Calculated properties

| compound | symmetry | system | theory | remark | ΔE_sub [eV] |
|---|---|---|---|---|---|
| ZrIr2Zn | Fm-3m | Au substituting for Ir, 1 in 16 | HSE | - | 1.67 |
| Ta5Nb2MoC8 | C2/m | Sc substituting for Ta (site 1 of 4), 1 in 10 | LDA | doubtful: it includes the strain energy of another functional's geometry | -0.91 |
| In₁₀Sn₄Bi | I4/m, tetragonal | silicon-for-indium substitution (Si_In) (8-fold site), 1 in 20 | GGA-PBEsol | doubtful | 0.96 |
| Sn₂Ge₃ | C2/m, monoclinic | phosphorus-for-germanium substitution (P_Ge) (site 2 of 3), 1 in 18 | r²SCAN | - | 0.57 |